Formula  Theory  Result
F-43m GaP(110) on Fd-3m ZnAl2O4(100), fit 2  r2SCAN+rVV10 with HSE06 band edges  valence band offset (GaP relative to ZnAl₂O₄) 2.23 eV; conduction band offset (GaP relative to ZnAl₂O₄) -1.60 eV
tetragonal LuVO₄(100)/trigonal Te(101̄0) heterojunction  r2SCAN+rVV10 with HSE06 band edges  valence band offset (LuVO₄ relative to Te) -3.54 eV; conduction band offset (LuVO₄ relative to Te) 0.47 eV
F-43m ScPtSb(110) on F-43m GaP(110)  r2SCAN+rVV10 with HSE06 band edges  valence band offset (ScPtSb relative to GaP) 1.24 eV; conduction band offset (ScPtSb relative to GaP) -0.19 eV
P42/mnm ZnF2(100) on I-42d CuBSe2(101), fit 2  r2SCAN+rVV10 with HSE06 band edges  valence band offset (ZnF₂ relative to CuBSe₂) -4.32 eV; conduction band offset (ZnF₂ relative to CuBSe₂) -0.512 eV
trigonal Hf₂N₂S(0001)/rhombohedral Bi₂Se₃(0001) heterojunction  r2SCAN+rVV10 with HSE06 band edges  valence band offset (Hf₂N₂S relative to Bi₂Se₃) -0.15 eV
tetragonal AgInSe₂(101)/rhombohedral Sb₂Te₃(0001) heterojunction  r2SCAN+rVV10 with HSE06 band edges  valence band offset (AgInSe₂ relative to Sb₂Te₃) -0.775 eV; conduction band offset (AgInSe₂ relative to Sb₂Te₃) -0.104 eV
cubic BN(110)/tetragonal HfO₂(100) heterojunction  r2SCAN+rVV10 with HSE06 band edges  valence band offset (BN relative to HfO₂) 1.76 eV; conduction band offset (BN relative to HfO₂) 1.25 eV
triclinic HfZrO₄(001) [baddeleyite (001)]/monoclinic La₂Si₂O₇(011) heterojunction  r2SCAN+rVV10 with HSE06 band edges  valence band offset (HfZrO₄ relative to La₂Si₂O₇) -0.71 eV; conduction band offset (HfZrO₄ relative to La₂Si₂O₇) -2.29 eV